First-principles data

* NpHIBr (space group R3m): r2SCAN+rVV10 magnitude of the I quadrupole coupling constant 143 MHz, position of the highest-frequency peak in the iodine NQR spectrum 42.8 MHz, principal component of the electric field gradient at the bromine site 3.39 ×10²¹ V/m², asymmetry parameter of the electric field gradient at Br 0.02, magnitude of the Br quadrupole coupling constant 25.3 MHz, position of the highest-frequency peak in the bromine NQR spectrum 12.6 MHz
* Ti2PdAl (space group Cmmm): r²SCAN magnitude of the Pd quadrupole coupling constant 60.4 MHz, position of the highest-frequency peak in the palladium NQR spectrum 17.1 MHz, principal component of the electric field gradient at the aluminum site -2.40 ×10²¹ V/m², asymmetry parameter of the electric field gradient at Al 0.17, magnitude of the Al quadrupole coupling constant 8.52 MHz, position of the highest-frequency peak in the aluminum NQR spectrum 2.54 MHz
* BaGaAlO4 (space group C2): r²SCAN magnitude of the Ga quadrupole coupling constant 13.4 MHz, position of the highest-frequency peak in the gallium NQR spectrum 7.36 MHz, principal component of the electric field gradient at the aluminum site 0.80 ×10²¹ V/m², asymmetry parameter of the electric field gradient at Al 0.19, magnitude of the Al quadrupole coupling constant 2.84 MHz, position of the highest-frequency peak in the aluminum NQR spectrum 0.847 MHz
* FrBiMnCl6 (space group P312): r2SCAN+U+rVV10 magnitude of the Cl quadrupole coupling constant 14.8 MHz, position of the highest-frequency peak in the chlorine NQR spectrum 8.28 MHz
* Hf4ZnGe (space group P4/mcc): r²SCAN magnitude of the Zn quadrupole coupling constant 18.7 MHz, position of the highest-frequency peak in the zinc NQR spectrum 5.62 MHz, principal component of the electric field gradient at the germanium site 12.6 ×10²¹ V/m², asymmetry parameter of the electric field gradient at Ge 0.00, magnitude of the Ge quadrupole coupling constant 59.9 MHz, position of the highest-frequency peak in the germanium NQR spectrum 9.99 MHz
* Pd3In2As (space group Cmcm): r²SCAN magnitude of the As quadrupole coupling constant 80.1 MHz, position of the highest-frequency peak in the arsenic NQR spectrum 40.2 MHz
* BaPdO2 (space group Cmcm): r²SCAN magnitude of the O quadrupole coupling constant 7.06 MHz, position of the highest-frequency peak in the oxygen NQR spectrum 2.12 MHz
* Au3Zn2In2 (space group C2/m): r²SCAN magnitude of the In quadrupole coupling constant 78.9 MHz, position of the highest-frequency peak in the indium NQR spectrum 12.3 MHz
* BaRhRuO6 (space group P312): r²SCAN magnitude of the O quadrupole coupling constant 3.34 MHz, position of the highest-frequency peak in the oxygen NQR spectrum 0.928 MHz
* TaNi2Pd (space group I4/mmm): r²SCAN magnitude of the Ni quadrupole coupling constant 7.04 MHz, position of the highest-frequency peak in the nickel NQR spectrum 3.52 MHz, principal component of the electric field gradient at the palladium site -10.1 ×10²¹ V/m², asymmetry parameter of the electric field gradient at Pd 0.00, magnitude of the Pd quadrupole coupling constant 161 MHz, position of the highest-frequency peak in the palladium NQR spectrum 48.3 MHz
* Ca2Ni6SiP (space group R-3m): r²SCAN magnitude of the Ni quadrupole coupling constant 8.36 MHz, position of the highest-frequency peak in the nickel NQR spectrum 4.79 MHz, principal component of the electric field gradient at the silicon site -5.53 ×10²¹ V/m², asymmetry parameter of the electric field gradient at Si 0.00, principal component of the electric field gradient at the phosphorus site 3.03 ×10²¹ V/m², asymmetry parameter of the electric field gradient at P 0.00
* Rb2PtI4 (space group I4/mmm): r2SCAN+rVV10 magnitude of the I quadrupole coupling constant 966 MHz, position of the highest-frequency peak in the iodine NQR spectrum 288 MHz
* Ca2Ni2Si (space group C2/c): r²SCAN magnitude of the Ni quadrupole coupling constant 13.5 MHz, position of the highest-frequency peak in the nickel NQR spectrum 7.75 MHz, principal component of the electric field gradient at the silicon site -2.46 ×10²¹ V/m², asymmetry parameter of the electric field gradient at Si 0.46
* Ca5Al2Ge2N8 (space group Pbcn): r²SCAN magnitude of the Ge quadrupole coupling constant 52.6 MHz, position of the highest-frequency peak in the germanium NQR spectrum 8.34 MHz
* CaS (space group P63/mmc): r²SCAN magnitude of the S quadrupole coupling constant 1.98 MHz, position of the highest-frequency peak in the sulfur NQR spectrum 0.991 MHz
* LaNi9Zn2 (space group P4/mbm): r²SCAN magnitude of the Zn quadrupole coupling constant 3.36 MHz, position of the highest-frequency peak in the zinc NQR spectrum 0.951 MHz